{"compound": "V2Ni9Al intermetallic", "space_group": "P4/mmm, No. 123", "method": "r2SCAN meta-GGA", "number of 3d electrons per vanadium atom in filled states": 3.9, "normalized first moment of the occupied V 3d projected density of states about E_F [eV]": -3.03, "number of 3d electrons per nickel atom in filled states": 8.8, "normalized first moment of the occupied Ni 3d projected density of states about E_F [eV]": -2.49, "number of 3p electrons per aluminum atom in filled states": 2.5, "normalized first moment of the occupied Al 3p projected density of states about E_F [eV]": -4.55}
{"compound": "calcium indium bismuth nitride (Ca3InBi2N)", "space_group": "Immm, No. 71", "method": "r2SCAN+rVV10", "number of 6p electrons per bismuth atom in filled states": 4.5, "normalized first moment of the occupied Bi 6p projected density of states about E_F [eV]": -1.61, "number of 2p electrons per nitrogen atom in filled states": 4.6, "normalized first moment of the occupied N 2p projected density of states about E_F [eV]": -2.30}